Simulation summary

## Mg4CdO5 [C2/m]
DFT-r2SCAN results
unit cell volume: 201.4 Å³
number of formula units Z: 2
volume per atom: 10.07 Å³

## sodium scandium neptunium sulfide Na₃ScNp₂S₆ [C2/m]
DFT-r2SCAN results
unit cell volume: 546.5 Å³
number of atoms in the cell: 24
volume per atom: 22.77 Å³

## CdCu₂GeTe₃S [Cm]
DFT-HSE06 results
unit cell volume: 423.4 Å³
number of atoms in the cell: 16

## Ga₂Nb₂GeSi [Pmma]
DFT-r2SCAN results
unit cell volume (12 atoms): 190.2 Å³

## In₄MgON₄ [Pmc2₁]
r²SCAN+rVV10 results
unit cell volume: 592.0 Å³
number of formula units Z: 4

## cesium gold manganese telluride CsAuMnTe₂ [Cmme]
DFT-PBEsol results
remark: not the ground state
unit cell volume: 660.9 Å³
number of formula units Z: 4

## Eu2PdPtGe6 [Amm2]
DFT-HSE06 results
unit cell volume (Z = 2): 405.5 Å³

## Ga₃AlB₄N₄As₄ [P-6m2]
PBE+D3(BJ) results
unit cell volume: 248.9 Å³
number of atoms in the cell: 16
volume per atom: 15.56 Å³

## AuAgMg₄Ba₂Si₂ [Amm2]
MS-PBEl results
unit cell volume: 502.3 Å³
number of atoms in the cell: 20
volume per atom: 25.11 Å³

## ThAlSbO₆ [P312]
DFT-r2SCAN results
unit cell volume (Z = 1): 113.0 Å³
volume per atom: 12.56 Å³

## Cu3In2GaO6 [C2/m]
MACE-MPA-0 (machine-learned potential) results
unit cell volume: 321.0 Å³
number of formula units Z: 2
volume per atom: 13.37 Å³

## intermetallic TiCoAl [P-62m]
PET-OMat-S (machine-learned potential) results
unit cell volume: 124.1 Å³
number of atoms in the cell: 9
volume per atom: 13.79 Å³

## Co3NiHf4 [Im-3m]
PET-OMat-S (machine-learned potential) results
unit cell volume (Z = 2): 251.8 Å³
volume per atom: 15.74 Å³

## VMo7 [P4/mmm]
DFT-r2SCAN results
unit cell volume: 123.1 Å³
number of atoms in the cell: 8

## gurimite (barium orthovanadate)
DFT-r2SCAN results
unit cell volume (hexagonal axes, Z = 3): 619.7 Å³
volume per atom: 15.89 Å³

## Sn₅Ge₂Si₃ [R3m]
DFT (LDA) results
unit cell volume (hexagonal axes): 818.2 Å³
number of formula units Z: 3

## intermetallic TaAu₃ [P-6m2]
TM results
unit cell volume: 68.98 Å³
number of formula units Z: 1
volume per atom: 17.25 Å³

## lithium manganese arsenide LiMn₂As [P-4m2]
DFT-r2SCAN results
unit cell volume (8 atoms): 119.1 Å³

## PtAl2 [I4/mmm]
DFT-PBE results
unit cell volume (6 atoms): 91.97 Å³

## YNiIn2 [Cmcm]
DFT-r2SCAN results
unit cell volume (16 atoms): 329.5 Å³

## vanadium tantalum oxide VTaO₄ [Cmc2₁]
DFT-PBE results
remark: not the ground state
unit cell volume: 291.7 Å³
number of atoms in the cell: 24

## scandium aluminum nitride Sc₃AlN₄ [P-43m]
DFT-PBEsol results
unit cell volume: 105.6 Å³
number of formula units Z: 1
volume per atom: 13.20 Å³

## CuPt-ordered GaP₀.₅As₀.₅
DFT-PBEsol results
unit cell volume (hexagonal axes): 256.1 Å³
number of atoms in the cell: 12

## LaMgIr2Si [P4/nmm]
DFT-PBE results
unit cell volume (10 atoms): 191.2 Å³

## ReSTe [F-43m]
DFT-PBE results
unit cell volume: 1056 Å³
number of formula units Z: 16

## marcasite-type ruthenium diantimonide [Pnnm]
SCAN results
unit cell volume (6 atoms): 126.8 Å³

## Rb2Y2NpSe6 [C2/m]
r²SCAN+rVV10 results
unit cell volume: 719.0 Å³
number of atoms in the cell: 22

## barium palladium gold antimonide Ba₂Pd₆AuSb [C2/m]
DFT-r2SCAN results
unit cell volume (Z = 2): 464.6 Å³

## GaIn₂PAs₂ [P3m1]
SevenNet-0 (machine-learned potential) results
unit cell volume: 159.5 Å³
number of formula units Z: 1
volume per atom: 26.58 Å³

## SrOs2O6 [P63/mcm]
DFT-PBEsol results
unit cell volume: 251.4 Å³
number of atoms in the cell: 18

## intermetallic TiTaNbAl₉ [Fmm2]
DFT-PBE results
unit cell volume (Z = 4): 766.0 Å³

## intermetallic MoCo₃ [Pm-3m]
DFT-r2SCAN results
unit cell volume: 45.20 Å³
number of formula units Z: 1